Computed values

r2SCAN+SOC gives Mn3PdO8 (R-3m) a Pd orbital moment for magnetization along the c axis of 0.008 μ_B and a m_orb(Pd) for M ∥ a of 0.002 μ_B.

r2SCAN+SOC gives Sc2WFe3 (P6_3/mmc) a m_orb(Sc) for M ∥ a of 0.001 μ_B and a m_orb(Fe) for M ∥ a of 0.059 μ_B.

r2SCAN+SOC predicts that Zr4CrBi2 (I4/mcm) has a Cr orbital moment for magnetization along the c axis of -0.015 μ_B and a m_orb(Cr) for M ∥ a of -0.022 μ_B.

r2SCAN+SOC gives FeNiP4 (P2/m) a Fe orbital moment for magnetization along the b axis of 0.006 μ_B.

r2SCAN+SOC predicts that ScCo4Zn8 (I4/mmm) has a Co orbital moment for magnetization along the c axis of 0.062 μ_B, a m_orb(Sc) for M ∥ a of 0.001 μ_B and a m_orb(Co) for M ∥ a of 0.068 μ_B.

r2SCAN+SOC gives CaCo3Ga2 (P6/mmm) a Co orbital moment for magnetization along the c axis of 0.086 μ_B and a m_orb(Co) for M ∥ a of 0.071 μ_B.

r2SCAN+SOC gives FeCo2Ni5 (Pbam) a m_orb(Co) for M ∥ a of 0.073 μ_B and a Co orbital moment for magnetization along the c axis of 0.076 μ_B.